| formula | space group | case | method | lattice thermal conductivity κ_L of an individual 100 nm crystallite along the a axis [W m⁻¹ K⁻¹] | lattice thermal conductivity along the b axis within a single 100 nm grain [W m⁻¹ K⁻¹] | κ_L ∥ c (within one 100 nm grain) [W m⁻¹ K⁻¹] |
|---|---|---|---|---|---|---|
| KNaZnP2O7 | P21/c | temperature: 300 K | r2SCAN | 1.0 | 0.76 | 0.68 |
| Nb3SeBr7 | P3m1 | temperature: 600 K | r2SCAN+rVV10 | 2.0 | 2.0 | 0.41 |